Computed values

Within r²SCAN, LaO<sub>6</sub>Sr<sub>2</sub>Ta (C2/m) is found to have a cell volume V of 303.6 Å³, a number of formula units Z of 2 and a volume per atom of 15.18 Å³.

Within r2SCAN+rVV10, Be<sub>11</sub>C<sub>4</sub>N<sub>2</sub> (Pm) is found to have a unit-cell volume (Z = 1) of 119.5 Å³.

NiVMoO7 (P-1) was studied in PBE+U, where its unit cell volume (Z = 2) equals 289.0 Å³.

HfTe<sub>8</sub>Ti<sub>2</sub>Zr (P2/m) was studied in optB88-vdW, where its cell volume V equals 360.0 Å³ and its number of formula units Z equals 1.

WMoGe2Si2 (C2/m) was studied in GGA-PBE, where its cell volume equals 174.1 Å³, its number of atoms in the cell equals 12 and its volume per atom equals 14.51 Å³.

Hf<sub>2</sub>Te<sub>5</sub> (C2/m) was studied in r2SCAN+rVV10, where its unit cell volume equals 1766 Å³ and its number of atoms in the cell equals 56.

Within GGA-PBEsol, AgMnO<sub>5</sub>P (P-1) is found to have a cell volume of 172.1 Å³, a number of atoms in the cell of 16 and a volume per atom of 10.76 Å³.

PtTe (R-3m) was studied in r²SCAN, where its unit cell volume (hexagonal axes) equals 285.0 Å³ and its number of atoms in the cell equals 12.

orthorhombic AsZn was studied in MS2, where its unit cell volume (Z = 8) equals 301.9 Å³.

CHgN<sub>2</sub> (R-3m) was studied in WC, where its cell volume V (hexagonal axes, 12 atoms) equals 168.3 Å³.

HLiSeZn (R-3m) was studied in PBEsol+D3(BJ) (remark: doubtful: it relaxed to a cell whose proportions differ from the given one's by over 8%), where its cell volume V (hexagonal axes, 24 atoms) equals 350.1 Å³.

Within r2SCAN+rVV10, DyNa<sub>2</sub>ScSe<sub>4</sub> (R-3m) is found to have a conventional cell volume (hexagonal axes) of 571.4 Å³, a number of formula units Z of 3 and a volume per atom of 23.81 Å³.

Ba4Y2Cu5O14 (Cm) was studied in r²SCAN, where its unit cell volume equals 692.0 Å³ and its number of atoms in the cell equals 50.

Sn2AsPS6 (R3) was studied in optB88-vdW, where its unit cell volume (hexagonal axes) equals 766.9 Å³, its number of atoms in the cell equals 30 and its volume per atom equals 25.56 Å³.

Within r²SCAN, cubic CdS (F-43m) is found to have a volume of the unit cell (Z = 4) of 203.6 Å³.

Within PET-OMat-S (machine-learned potential), TiCo5Ni4 (P4/mmm) is found to have a cell volume (10 atoms) of 113.8 Å³ and a volume per atom of 11.38 Å³.

O<sub>10</sub>RbY<sub>10</sub> (I4/mmm) was studied in r2SCAN+rVV10, where its volume of the conventional unit cell equals 979.9 Å³, its number of atoms in the cell equals 42 and its volume per atom equals 23.33 Å³.

As<sub>5</sub>GaIn<sub>6</sub>Sb<sub>2</sub> (R3m) was studied in GGA-PBEsol, where its cell volume V (hexagonal axes, 42 atoms) equals 1228 Å³.

Within AM05, B<sub>2</sub>Ga<sub>3</sub>P<sub>5</sub> (Imm2) is found to have a cell volume of 325.4 Å³ and a number of atoms in the cell of 20.

Within r2SCAN+rVV10, Ge<sub>2</sub>Mg<sub>6</sub>Si (Immm) is found to have a volume of the conventional unit cell of 381.2 Å³, a number of atoms in the cell of 18 and a volume per atom of 21.18 Å³.

AgNb<sub>3</sub>O<sub>10</sub>Pb<sub>2</sub> (Imm2) was studied in HSEsol, where its unit-cell volume equals 1734 Å³ and its number of atoms in the cell equals 128.

Within r²SCAN, Gd2NiPd3Sn2 (Pn-3m) is found to have a unit cell volume (16 atoms) of 304.6 Å³ and a volume per atom of 19.04 Å³.

Within SevenNet-l3i5+D3(BJ) (machine-learned potential), H<sub>6</sub>LuNaRu (F-43m) is found to have a unit cell volume (36 atoms) of 320.6 Å³.

Within r²SCAN, Cd5Hg2S6Se (Imm2) is found to have a unit cell volume of 729.2 Å³ and a number of formula units Z of 2.